SrSi6N8 (Imm2), Si vacancy, site 4d at 0 0.37 0.49 | HSE06 | charge-state transition level (−3/−4) referenced to the VBM 4.00 eV | charge-state transition level (−3/−4) under the CBM 0.46 eV
rhombohedral SrSnF<sub>6</sub> (R-3m, No. 166) | PBEsol | minimum optical phonon frequency ω<sub>min</sub> at the Γ point (imaginary modes negative) -57.67 1/cm
tetragonal Y<sub>2</sub>CoGa<sub>8</sub> (P4/mmm, No. 123) | r2SCAN | elastic constant C<sub>11</sub> 166 GPa | elastic constant C<sub>12</sub> 44.4 GPa | elastic constant C<sub>13</sub> 47.1 GPa | elastic constant C<sub>33</sub> 163 GPa | elastic constant C<sub>44</sub> 46.8 GPa | elastic constant C<sub>66</sub> 47.8 GPa
tetragonal TlAuS<sub>2</sub> (P4/mbm, No. 127) | r2SCAN | volume 25.2 Å³ per atom